Simulation summary

PbMg15Te16 [I-43m]; r²SCAN; net moment per formula unit 0.00 μB
NaMoSi2O6 [P-1]; r²SCAN; net moment per formula unit 1.0 μB
Co4PdMn [Cm]; r²SCAN (remark: another spin order may be lower); net moment per formula unit 10.85 μB
GeIrO3 [P21/c]; r²SCAN; net moment per formula unit 0.00 μB
BaVO3 [Cmc21]; r2SCAN+U (remark: the magnetic order is undecided); net moment per formula unit 1.0 μB
Mn2SbCd [P-6m2]; PBE (remark: another spin order may be lower); net moment per formula unit 7.29 μB
Ca2ZnP2 [Cmc21]; r²SCAN; net moment per formula unit 0.00 μB
Nb2FeCo3 [R-3m]; LDA; net moment per formula unit 1.55 μB
MgMoO3 [C2/m]; r²SCAN; net moment per formula unit 0.00 μB
Ga2AlN3 [Cmc21]; HSE06; net moment per formula unit 0.00 μB
Co14Al [P42/mnm]; r²SCAN; net moment per formula unit 25.13 μB
CsYMgTe2Se [Cmcm]; r²SCAN; net moment per formula unit 0.00 μB
spinel AlV2O4 [Fd-3m]; r²SCAN; net moment per formula unit 0.00 μB
MnZnSb [P21/m]; r²SCAN; net moment per formula unit 0.00 μB
K2LiInF6 [R3]; PBE0; net moment per formula unit 0.00 μB
NaAgMoBr6 [P-31c]; r2SCAN+U+rVV10; net moment per formula unit 2.00 μB
TaWMn4 [P-3m1]; r²SCAN; net moment per formula unit 0.00 μB
Ag3AlGe2 [P63/mmc]; r²SCAN; net moment per formula unit 0.00 μB
CaTiB2O6 [C2/c]; r²SCAN; net moment per formula unit 0.00 μB
MnAlVO4 [Imma]; r2SCAN+U; net moment per formula unit 0.00 μB
Ni8AgAu [P2/m]; r2SCAN+rVV10 (remark: another spin order may be lower); net moment per formula unit 5.81 μB
dimanganese antimonide [P4/nmm]; PBEsol (remark: not the ground state); net moment per formula unit 4.96 μB
MnFeRhGe [F-43m]; HISS (remark: doubtful: the run may have ended in a false, metastable or unconverged electronic or spin state; another spin order may be lower); net moment per formula unit 5.54 μB
HfTiMoAu [P4/nmm]; r²SCAN; net moment per formula unit 0.00 μB
IrCo3CuAl3 [P4mm]; r2SCAN+rVV10 (remark: another spin order may be lower); net moment per formula unit 4.30 μB
MgNb2N4 [P4122]; r²SCAN; net moment per formula unit 0.00 μB
kalininite (zinc thiochromite); SCAN; net moment per formula unit 6.00 μB
MnBeGe [P63/mmc]; r²SCAN; net moment per formula unit 0.00 μB
WNb2Mo3Co7 [R3m]; r²SCAN (remark: another spin order may be lower); net moment per formula unit 11.29 μB
Ni2IrPt [R-3m]; r²SCAN; net moment per formula unit 0.00 μB
K2Sn2BiAs [Pmn21]; HSE06; net moment per formula unit 0.00 μB
strontium lutetium oxide [Cmcm]; PBE0; net moment per formula unit 0.00 μB